Computed values

Task: estimate the DFT (r2SCAN) result for a-W4N (remark: a learned potential made the glass).
Answer: Kubo–Greenwood ρdc at 300 K 170 uOhm cm

Task: estimate the DFT (r2SCAN) result for nickel-platinum-boron-phosphorus metallic glass (44 at.% Ni, 31 at.% Pt, 18 at.% B and 7 at.% P) (remark: a learned potential made the glass).
Answer: Kubo–Greenwood ρdc at 300 K 120 uOhm cm

Q: What does DFT (r2SCAN) give for amorphous N40Si36W24 (remark: a learned potential made the glass; the alloy has partly unmixed)?
A: The Kubo–Greenwood ρdc at 300 K is 1300 uOhm cm.

Q: What does DFT (r2SCAN) give for amorphous Ni61Si39 (remark: a learned potential made the glass)?
A: The Kubo–Greenwood ρdc at 300 K is 185 uOhm cm.

Task: estimate the DFT (r2SCAN) result for amorphous Mo77Si23 (remark: a learned potential made the glass).
Answer: Kubo–Greenwood ρdc at 300 K 141 uOhm cm